When melt-quenched amorphous Se0.48Ge0.3Te0.22 is calculated with r²SCAN+rVV10 (remark: a learned potential made the glass), the c_v (harmonic, 100 K) is 0.201 J/g·K, the c_v (harmonic, 150 K) is 0.237 J/g·K, the c_v (harmonic, 200 K) is 0.255 J/g·K, the c_v (harmonic, 250 K) is 0.265 J/g·K, the c_v (harmonic, 300 K) is 0.270 J/g·K and the c_v (harmonic, 400 K) is 0.276 J/g·K.

When LaMnCoC2 in I-4m2, No. 119 is calculated with r²SCAN, the colour parameter L* is 75, the CIELAB red-green coordinate a* is 1, the b* value is 3 and the CIELAB chroma C* is 4.

We ran LDA on PdSnSb2 in Cmmm, No. 65 and found that its lowest zone-centre optic mode frequency (negative when imaginary) is 64.93 cm^-1.

When a two-dimensional structure of GaSe (gallium(II) selenide) is calculated with HSE06+D3, the theoretical smallest direct gap is 2.864 eV.

When Pd2HfGa in Pmmn, No. 59 is calculated with r²SCAN, the real part of the relative permittivity at 633 nm is 6.3 and the imaginary relative permittivity (2nk) at 633 nm is 23.

When Pb2Sn3HgSe6 in Cm, No. 8 (on the lattice of Pb2Sn3HgS6) is calculated with GGA-PBEsol, the lowest zone-centre optic mode frequency (negative when imaginary) is 23.17 cm^-1.

When KBa2Ti2H3O4 in I4/mmm is calculated with r²SCAN, the bulk modulus B_0 is 65 GPa.

When Sr5(PO4)3(OH) in P63, No. 173 is calculated with r²SCAN, the ΔE_hull is 0.0 meV atom⁻¹, the cohesive energy E_c is 5.71 eV atom⁻¹ and the ρ is 4.07 g/cm^3. Experimentally, Sr5(PO4)3(OH) (apatite, P63/m) has a density of 4.09 g/cm³ (X-ray density, from lattice parameters).

When NiAgZn4 in C2/m is calculated with r²SCAN, the EFG V_zz (Ni) is -1.35 ×10²¹ V/m², the Ni quadrupolar asymmetry parameter η_Q is 0.36, the size of the Ni NMR quadrupolar coupling C_Q is 5.27 MHz, the highest Ni NQR frequency is 2.69 MHz, the EFG V_zz (Ag) is -1.45 ×10²¹ V/m² and the Ag quadrupolar asymmetry parameter η_Q is 0.49.

We ran r²SCAN on PaMnFeP2 in I-4m2, No. 119 and found that its Fe–P nearest-neighbor distance is 2.21 Å, its Mn–P nearest-neighbor distance is 2.21 Å and its Pa–P nearest-neighbor distance is 3.02 Å.

We ran PBE+D3 on fluorite-type AuIn2 and found that its bulk modulus B_0 is 62 GPa.

We ran r²SCAN on Ca2Cu3Ge2 in C2/m and found that its ε″ (interband, 0.5 eV) is 32, its ε″ (interband, 0.75 eV) is 23, its ε″ (interband, 1 eV) is 30, its ε″ (interband, 1.25 eV) is 24, its ε″ (interband, 1.5 eV) is 27 and its ε″ (interband, 2 eV) is 16.

We ran r²SCAN+U shifted to the HSE06 gap on Cu2Mn3O8 in C2/m, No. 12 and found that its direct-transition absorption onset at α = 1 × 10⁴ cm⁻¹ is 3.08 eV, its theoretical absorption onset energy minus bandgap is 0.21 eV, its direct-transition absorption onset at α = 10 × 10⁴ cm⁻¹ is 3.72 eV, its direct-transition absorption coefficient α(589 nm) is 0.00 per μm and its photovoltaic efficiency limit of a 0.5 μm film from direct optical transitions is 3.5 %.

We ran r²SCAN + spin-orbit coupling on Mg2Rh5BeB2 in P4/mbm, No. 127 (remark: The undoped crystal's own electrons and holes change the coefficient by 10 μV/K or more up to 10²¹ per cm³ at 300 K, up to 10²¹ at 600 K and up to 10²¹ at 900 K, and the second set's often at heavier doping and lower temperature too. Those values hang on the overlap, and on giving electrons and holes the same relaxation time. r2SCAN can close a real gap) and found that its S (undoped, τ ∝ 1/DOS, 300 K) is 0 μV K⁻¹, its S (undoped, τ ∝ 1/DOS, 600 K) is 0 μV K⁻¹ and its S (undoped, τ ∝ 1/DOS, 900 K) is -1 μV K⁻¹.

When Ca2(CN2)F2 in P-3m1, No. 164 (at 600 K) is calculated with r²SCAN, the phonon thermal conductivity (κ_ph) is 3.3 W/mK, the isotopically pure κ_ph is 3.3 W/mK, the lattice thermal conductivity including grain-boundary scattering (100 nm grains) is 3.0 W/mK, the phonon thermal diffusivity is 1.3 mm²/s, the volumetric specific heat at constant volume is 2.61 MJ/(m³ K) and the heat-capacity-weighted anharmonic phonon linewidth as a percentage of frequency is 4.9.

When MgV5O10 in P1, No. 1 is calculated with r²SCAN+U, the electron DOS effective mass is 5.9 mₑ, the 300 K effective density of conduction-band states N_C is 3.6e+20 cm^-3, the energy of the next same-spin conduction band above the lowest conduction band is 0.07 eV, the spin splitting between the conduction band edges is 0.73 eV, the m_h is 4.4 mₑ and the density-of-states mass m_d* for holes is 3.4 mₑ.